DFT results

* triclinic Mg5Al(OH)13·4H2O (P1): r²SCAN+rVV10 unit-cell volume (Z = 1) 366.1 Å³, volume per atom 8.320 Å³
* monoclinic In6Sn5 (C2/m): r²SCAN unit-cell volume (22 atoms) 607.2 Å³, volume per atom 27.60 Å³
* skippenite (Bi2Se2Te) (R-3m): PBE+D3(BJ) unit-cell volume (hexagonal axes, 15 atoms) 448.9 Å³, volume per atom 29.93 Å³
* trigonal V4As2CN (P-3m1): r²SCAN+SOC unit-cell volume 93.64 Å³, number of atoms in the cell 8
* monoclinic LiAg2F6 (C2/c): r²SCAN unit-cell volume 467.3 Å³, number of atoms in the cell 36
* tetragonal BaAgCuBi2 (P4/nmm): PET-MAD-S 1.6 (machine-learned potential) unit-cell volume (10 atoms) 271.6 Å³
* orthorhombic Sn2Si3 (Imm2): LDA unit-cell volume (20 atoms) 488.0 Å³
* trigonal MoSSe (P3m1): PBE+D3(BJ) unit-cell volume 221.4 Å³, number of atoms in the cell 12
* monoclinic Rb2PbCd2Se4 (C2/m): HISS unit-cell volume (Z = 2) 568.1 Å³
* rhombohedral In4Al3GaO12 (R3): r²SCAN+D3(BJ) unit-cell volume (hexagonal axes, 60 atoms) 617.2 Å³
* molybdomenite (lead selenite): LDA unit-cell volume (Z = 2) 148.7 Å³
* InIrO (P1): r²SCAN unit-cell volume (Z = 24) 1081 Å³
* trigonal WMoAl10 (P312): r²SCAN unit-cell volume (12 atoms) 181.4 Å³
* monoclinic Ba8Nb15SbO48 (Cm): r²SCANh unit-cell volume 2002 Å³, number of formula units Z 2
* triclinic WSeBr2I2 (P1): r²SCAN+rVV10 unit-cell volume (Z = 2) 406.3 Å³, volume per atom 33.86 Å³
* Ti5CuAu2 (P4/mmm): r²SCAN unit-cell volume (Z = 1) 131.0 Å³
* tetragonal MgCdSeS (I41md): LDA unit-cell volume 312.5 Å³, number of formula units Z 4, volume per atom 19.53 Å³
* rhombohedral Mg2Fe3RhO8 (R-3m): r²SCAN+U unit-cell volume (hexagonal axes, 42 atoms) 457.0 Å³
* tetragonal CuAgCdSnS4 (I-4): MACE-MPA-0 (machine-learned potential) unit-cell volume 375.0 Å³, number of formula units Z 2
* In2Al4N5Sb (P3m1): r²SCAN+D4 unit-cell volume (Z = 1) 175.7 Å³, volume per atom 14.64 Å³
* Pb4SSe2Te (P4mm): LDA unit-cell volume (8 atoms) 230.7 Å³
* cubic dysprosium titanate (Fd-3m): r²SCAN unit-cell volume (Z = 8) 1025 Å³, volume per atom 11.65 Å³
* monoclinic Ge5Te6 (C2/m): r²SCAN unit-cell volume 682.0 Å³, number of formula units Z 2
* KCuThSe3 (Cmcm): r²SCAN unit-cell volume (Z = 4) 670.3 Å³
* monoclinic Sr2CuP2O8 (C2/m): SevenNet-l3i5 (machine-learned potential) (remark: not the ground state) unit-cell volume (26 atoms) 383.5 Å³
* hexagonal LiHfNO (P-6m2): PET-MAD-S 1.6 (machine-learned potential) unit-cell volume (Z = 1) 47.34 Å³
* FeBr2 (P-3m1): GGA-PBE unit-cell volume 87.36 Å³, number of atoms in the cell 3
* tetragonal Cu2ZnCl4 (P-42m): GFN1-xTB (tight binding) unit-cell volume (Z = 1) 161.3 Å³
* Ba2Pd6PtP (C2/m): r²SCAN unit-cell volume 424.8 Å³, number of atoms in the cell 20
* triclinic AgAu5Se3 (P-1): r²SCAN+rVV10 unit-cell volume 385.4 Å³, number of formula units Z 2, volume per atom 21.41 Å³
* Sn2GeSiO8 (Cmm2): SevenNet-0 (machine-learned potential) unit-cell volume (24 atoms) 255.7 Å³
* Y4PSb3 (Cmmm): r²SCAN unit-cell volume 449.7 Å³, number of formula units Z 2